formula; space group; case; method; result
Fe2RhAu; P4/mmm, tetragonal; -; r2SCAN meta-GGA; "minimum Fe–Au interatomic distance 2.69 Å; minimum Fe–Rh interatomic distance 2.69 Å"
h-indium manganite; P63cm, hexagonal; at T = 300 K; r2SCAN+U; "median mean free path (MFP) of heat-conducting phonons 33 nm; median velocity of the phonons responsible for heat conduction 3.1 km/s; median relaxation time τ of the heat carriers 9.6 ps"
KTlWSe4; P21/m, monoclinic; -; r2SCAN+rVV10; "average K Bader charge 0.82 e; average Tl Bader charge 0.64 e; average W Bader charge 1.45 e; average Se Bader charge -0.73 e"
Sr2AlO4; I4/mmm, tetragonal; (100) facet, slab thickness = 9.4 Å; SG4; density of states within about 0.2 eV of the Fermi energy 0.942 states/eV per atom